When Janus SnSSe (P3m1) is calculated with LDA, the volume of the conventional unit cell is 68.76 Å³, the number of atoms in the cell is 3 and the volume per atom is 22.92 Å³. When YNi2B2C (I4/mmm) is calculated with PBE, the unit-cell volume (Z = 2) is 130.6 Å³. When Ba3Si4C2 (Ibam) is calculated with r2SCAN, the volume of the conventional unit cell is 966.6 Å³, the number of atoms in the cell is 36 and the volume per atom is 26.85 Å³. We ran r2SCAN+rVV10 on EuMn2O8 (P-3m1) and found that its unit-cell volume (11 atoms) is 154.6 Å³. When Lu2Sc2Te3Se2S2 (P-1) is calculated with r2SCANh, the unit cell volume (11 atoms) is 295.2 Å³ and the volume per atom is 26.84 Å³. We ran PBEsol on Zr2CO (P4/mmm) and found that its volume of the unit cell (Z = 1) is 48.85 Å³. We ran r2SCAN+U+rVV10 on MnScO3 (Cc) and found that its unit cell volume (20 atoms) is 217.2 Å³ and its volume per atom is 10.86 Å³. We ran r2SCAN on TiHg (Pmma) and found that its unit cell volume (Z = 2) is 74.46 Å³ and its volume per atom is 18.62 Å³. We ran HSE06 on MgZrN2 (R-3m) and found that its unit cell volume (hexagonal axes, Z = 3) is 136.3 Å³. We ran r2SCAN+rVV10 on K2Mo6Se3S3 (P-3) and found that its volume of the conventional unit cell is 605.9 Å³ and its number of atoms in the cell is 28. We ran SevenNet-l3i5 (machine-learned potential) on SrPtO3 (R-3) and found that its cell volume (hexagonal axes) is 435.0 Å³, its number of atoms in the cell is 30 and its volume per atom is 14.50 Å³. When rock-salt silver chloride is calculated with r2SCAN, the unit-cell volume is 170.2 Å³ and the number of atoms in the cell is 8. When α-quartz GeO2 (P3221) is calculated with MACE-MPA-0 (machine-learned potential), the unit cell volume is 129.3 Å³, the number of atoms in the cell is 9 and the volume per atom is 14.37 Å³. When K2NbVCl6 (C2/m) is calculated with r2SCAN+U+rVV10, the unit cell volume is 498.2 Å³ and the number of atoms in the cell is 20. When Ca7BeNb8F48 (P1) is calculated with r2SCAN, the unit cell volume is 1043 Å³, the number of atoms in the cell is 64 and the volume per atom is 16.30 Å³. When MoNbN2 (P3m1) is calculated with LDA, the volume of the unit cell is 48.57 Å³, the number of atoms in the cell is 4 and the volume per atom is 12.14 Å³. When Lu2Ru (I4/mmm) is calculated with r2SCAN, the volume of the conventional unit cell (Z = 2) is 136.9 Å³. We ran r2SCAN on NaCa2Ga2N2F (Cmcm) and found that its cell volume V (Z = 4) is 488.3 Å³ and its volume per atom is 15.26 Å³. We ran r2SCAN on Sc3TiNb4N (P4/mmm) and found that its volume of the conventional unit cell (9 atoms) is 159.2 Å³ and its volume per atom is 17.69 Å³. When CdMg2O3 (Cmc21) is calculated with MACE-MPA-0 (machine-learned potential), the unit cell volume is 323.5 Å³, the number of atoms in the cell is 24 and the volume per atom is 13.48 Å³. We ran r2SCAN+rVV10 on SrGaGeH (P3m1) and found that its unit cell volume (4 atoms) is 75.56 Å³. When RhAl7 (Pmmm) is calculated with PBEsol, the unit cell volume (Z = 1) is 121.8 Å³. We ran PET-OMAD-S (machine-learned potential) on Mg4Cd3O7 (I4/mmm) and found that its cell volume (28 atoms) is 312.6 Å³. When CdGeN2 (cadmium germanium nitride) (I-42d) is calculated with MACE-MPA-0+D3(BJ) (machine-learned potential), the conventional cell volume (16 atoms) is 211.3 Å³ and the volume per atom is 13.21 Å³.